Calculated properties

PBEsol predicts that Hg2SSe (P4/mmm) has a volume of the conventional unit cell of 86.82 Å³ and a number of atoms in the cell of 4.
LDA predicts that BaMg2As2 (I4/mmm) has a volume of the conventional unit cell (Z = 2) of 242.7 Å³ and a volume per atom of 24.27 Å³.